First-principles data

Within BLYP, α-silver aluminate is found to have a me* of 0.51 m_e.